DFT results

crystal, space group, theory, result
CsGaH4, F-43m, LDA, unit cell volume (24 atoms) 421.4 Å³
orthorhombic PdSe2, Pbca, HSE06, cell volume V 300.4 Å³; number of atoms in the cell 12; volume per atom 25.03 Å³
BaAg3Ge, I4mm, PBEsol, conventional cell volume 229.7 Å³; number of formula units Z 2
Y3Sc2GaN6, P4/mmm, PET-MAD-S 1.6 (machine-learned potential), unit-cell volume (Z = 1) 155.5 Å³; volume per atom 12.96 Å³
MnIr2, Cmmm, PBEsol, unit cell volume 158.4 Å³; number of atoms in the cell 12
wurtzite ZnS, -, Stillinger-Weber (force field), volume of the unit cell 78.99 Å³; number of atoms in the cell 4
Y4Co4Ga, C2/m, r2SCAN, unit-cell volume 353.5 Å³; number of atoms in the cell 18; volume per atom 19.64 Å³
Ca2Mg3Rh, R-3m, r2SCAN, unit cell volume (hexagonal axes) 427.9 Å³; number of formula units Z 3; volume per atom 23.77 Å³
BaTiH4, R-3m, HSE06, "volume of the conventional unit cell (hexagonal axes, Z = 3) 209.3 Å³"
Fe3CoNi3, R3m, PBEsol, cell volume (hexagonal axes) 225.5 Å³; number of formula units Z 3
KNaH2, P4/mmm, PBEsol+D3, volume of the unit cell 71.77 Å³; number of formula units Z 1; volume per atom 17.94 Å³
BaSrZnSi, R3m, PET-OMat-S (machine-learned potential), unit cell volume (hexagonal axes) 419.0 Å³; number of atoms in the cell 12
AgCu2Al, Fm-3m, PBEsol, unit cell volume (Z = 4) 215.9 Å³
InAl5As3P3, P3m1, HSE06, volume of the unit cell 269.8 Å³; number of formula units Z 1
Ba2SnPbO6, P4/mmm, PBEsol, unit-cell volume (Z = 1) 148.8 Å³
TiTa6WP8, Cmm2, r2SCAN, volume of the unit cell (32 atoms) 495.4 Å³; volume per atom 15.48 Å³
Mg4Pt3Cd, P4/mmm, PBEsol, cell volume V (Z = 1) 130.4 Å³; volume per atom 16.30 Å³
Nb2Fe3Ga, P63/mmc, r2SCAN, volume of the unit cell (12 atoms) 166.8 Å³
SrCa2Mg, P4mm, r2SCAN, cell volume 161.4 Å³; number of atoms in the cell 4
Sr23SiO24, Cm, r2SCAN, volume of the unit cell 1650 Å³; number of formula units Z 2; volume per atom 17.19 Å³
Nb3V2Cr, Cmmm, HSE06, unit-cell volume 182.7 Å³; number of formula units Z 2
α′-Ga2S3, Cc, HSE06+D3, unit cell volume 416.8 Å³; number of atoms in the cell 20
W3Ge4, I4/mmm, TM, cell volume V (14 atoms) 209.2 Å³; volume per atom 14.95 Å³
Zr3TaSi2, Fmm2, r2SCAN, unit cell volume (24 atoms) 440.4 Å³